Computed values

At the r²SCAN+U level, V3MoP6O24 in P1 shows a NV (300 K) of 3.4e+20 cm⁻³, a splitting between the top valence band and the next same-spin band of 0.02 eV and a splitting between the highest spin-up and highest spin-down valence states of 1.27 eV.